Computed values

PBE0 predicts that LuSbF6 (Cm) has a conventional cell volume (16 atoms) of 207.4 Å³.
r2SCAN+rVV10 predicts that GeSb6 (R-3m) has a conventional cell volume (hexagonal axes, Z = 3) of 574.8 Å³.
DFT (r2SCAN) gives Ba7Ru16VO48 (P31m) a conventional cell volume (Z = 1) of 1071 Å³.
DFT (r2SCAN) predicts that In4GaAs5 (Cm) has a conventional cell volume of 546.0 Å³ and a number of formula units Z of 2.
HSEsol gives potassium hydride (KH) (Fm-3m) a conventional cell volume of 176.0 Å³ and a number of formula units Z of 4.
r2SCAN+rVV10 predicts that BaSr2CdBr8 (P2/m) has a conventional cell volume of 431.4 Å³, a number of atoms in the cell of 12 and a volume per atom of 35.95 Å³.
r2SCAN+U gives Ca2TaMoO6 (P21/m) a conventional cell volume (20 atoms) of 245.2 Å³.
SevenNet-l3i5 (machine-learned potential) gives Cs2WBr3I3 (R3m) a conventional cell volume (hexagonal axes, Z = 3) of 1123 Å³.
r2SCAN+rVV10 predicts that GaIn3As4 (P2/m) has a conventional cell volume of 175.8 Å³, a number of formula units Z of 1 and a volume per atom of 21.98 Å³.
BLYP gives rock salt hafnium nitride (Fm-3m) a conventional cell volume of 96.75 Å³ and a number of formula units Z of 4.
HSE06+D3 predicts that ScSCl (Pmmn) has a conventional cell volume (6 atoms) of 142.3 Å³.
BEEF-vdW predicts that A15 vanadium-gallium has a conventional cell volume of 110.0 Å³ and a number of formula units Z of 2.
DFT (r2SCAN) predicts that barium oxide (BaO) (Amm2) has a conventional cell volume of 239.1 Å³ and a number of formula units Z of 4.
DFT (PBEsol) gives MgCdGa4O8 (F-43m) a conventional cell volume of 616.5 Å³ and a number of formula units Z of 4.
DFT (PBEsol) gives ordered Zn0.25Cd0.75Te0.75Se0.25 (R3m) a conventional cell volume (hexagonal axes) of 743.0 Å³, a number of atoms in the cell of 24 and a volume per atom of 30.96 Å³.
BEEF-vdW predicts that C15 ZrMo2 (Fd-3m) has a conventional cell volume (24 atoms) of 442.3 Å³.